Simulation summary

crystal  space group  method  result
Ni3SiB  C2/m  r2SCAN meta-GGA  electrons per atom (filled shells, Ni 3d) 8.8; band centre from the Fermi level (filled shells, Ni 3d) -2.72 eV; electrons per atom (filled shells, Si 3p) 3.0; band centre from the Fermi level (filled shells, Si 3p) -5.40 eV; electrons per atom (filled shells, B 2p) 2.8; band centre from the Fermi level (filled shells, B 2p) -6.03 eV
WNi6Ir  Fmmm  r2SCAN meta-GGA  electrons per atom (filled shells, W 5d) 5.0; band centre from the Fermi level (filled shells, W 5d) -3.82 eV; electrons per atom (filled shells, Ni 3d) 8.8; band centre from the Fermi level (filled shells, Ni 3d) -2.04 eV; electrons per atom (filled shells, Ir 5d) 8.0; band centre from the Fermi level (filled shells, Ir 5d) -3.92 eV
rhombohedral Gd2Fe17  R-3m  r2SCAN meta-GGA  electrons per atom (filled shells, Gd 5d) 2.6; band centre from the Fermi level (filled shells, Gd 5d) -2.21 eV; electrons per atom (filled shells, Gd 4f) 7.0; band centre from the Fermi level (filled shells, Gd 4f) -4.60 eV; electrons per atom (filled shells, Fe 3d) 6.7; band centre from the Fermi level (filled shells, Fe 3d) -2.45 eV
CoFe$_3$Hf$_2$  R-3m  r2SCAN meta-GGA  electrons per atom (filled shells, Hf 5d) 3.2; band centre from the Fermi level (filled shells, Hf 5d) -2.61 eV; electrons per atom (filled shells, Fe 3d) 6.7; band centre from the Fermi level (filled shells, Fe 3d) -2.77 eV; electrons per atom (filled shells, Co 3d) 7.7; band centre from the Fermi level (filled shells, Co 3d) -2.78 eV
Ga$_7$Ag$_2$Pd$_2$  C2/m  r2SCAN meta-GGA  electrons per atom (filled shells, Ga 4p) 2.0; band centre from the Fermi level (filled shells, Ga 4p) -4.26 eV
TlCsSiTe$_2$S  C2/m  r²SCAN+rVV10  electrons per atom (filled shells, Te 5s) 1.8; band centre from the valence band top (filled shells, Te 5s) -10.08 eV; electrons per atom (filled shells, Te 5p) 4.5; band centre from the valence band top (filled shells, Te 5p) -1.35 eV; electrons per atom (filled shells, S 3p) 4.7; band centre from the valence band top (filled shells, S 3p) -3.39 eV
NiFe$_2$  Immm  r2SCAN meta-GGA  electrons per atom (filled shells, Fe 3d) 6.7; band centre from the Fermi level (filled shells, Fe 3d) -3.06 eV; electrons per atom (filled shells, Ni 3d) 8.8; band centre from the Fermi level (filled shells, Ni 3d) -2.65 eV
Tm2Ni12P7  P-6  r2SCAN meta-GGA  electrons per atom (filled shells, Tm 5d) 2.5; electrons per atom (filled shells, Ni 3d) 8.8; band centre from the Fermi level (filled shells, Ni 3d) -2.51 eV; electrons per atom (filled shells, P 3p) 3.8; band centre from the Fermi level (filled shells, P 3p) -5.47 eV
Ba4Ag2Ga  R-3m  r2SCAN meta-GGA  electrons per atom (filled shells, Ba 5p) 6.0; band centre from the Fermi level (filled shells, Ba 5p) -14.34 eV; electrons per atom (filled shells, Ag 4d) 9.9; band centre from the Fermi level (filled shells, Ag 4d) -4.77 eV; electrons per atom (filled shells, Ga 4s) 1.7; band centre from the Fermi level (filled shells, Ga 4s) -5.45 eV
SbOCl  P21/c  r2SCAN meta-GGA  electrons per atom (filled shells, Cl 3p) 5.5; band centre from the valence band top (filled shells, Cl 3p) -1.86 eV
Mg2InGa9  P4/mmm  r2SCAN meta-GGA  electrons per atom (filled shells, In 5s) 1.1; band centre from the Fermi level (filled shells, In 5s) -4.76 eV; electrons per atom (filled shells, In 5p) 1.7; band centre from the Fermi level (filled shells, In 5p) -4.80 eV; electrons per atom (filled shells, Ga 4s) 1.3; band centre from the Fermi level (filled shells, Ga 4s) -5.47 eV
NiNbTa  Ima2  r2SCAN meta-GGA  electrons per atom (filled shells, Ta 5d) 4.0; band centre from the Fermi level (filled shells, Ta 5d) -2.17 eV; electrons per atom (filled shells, Nb 4d) 4.3; band centre from the Fermi level (filled shells, Nb 4d) -2.16 eV; electrons per atom (filled shells, Ni 3d) 8.7; band centre from the Fermi level (filled shells, Ni 3d) -2.79 eV
Bi2Ta3Se6  P63/mcm  r²SCAN+rVV10  electrons per atom (filled shells, Se 4p) 4.4; band centre from the Fermi level (filled shells, Se 4p) -3.63 eV
Ga$_9$Pt$_2$Yb$_3$  Immm  r2SCAN meta-GGA  electrons per atom (filled shells, Ga 4s) 0.9; band centre from the Fermi level (filled shells, Ga 4s) -7.10 eV; electrons per atom (filled shells, Ga 4p) 2.1; band centre from the Fermi level (filled shells, Ga 4p) -3.64 eV
SnNiNb  P6$_3$/mmc  r2SCAN meta-GGA  electrons per atom (filled shells, Sn 5p) 3.0; band centre from the Fermi level (filled shells, Sn 5p) -3.87 eV
Cu$_3$La$_2$  Cmcm  r2SCAN meta-GGA  electrons per atom (filled shells, La 5d) 2.4; band centre from the Fermi level (filled shells, La 5d) -1.92 eV; electrons per atom (filled shells, La 4f) 0.2; band centre from the Fermi level (filled shells, La 4f) -1.70 eV; electrons per atom (filled shells, Cu 3d) 9.7; band centre from the Fermi level (filled shells, Cu 3d) -3.21 eV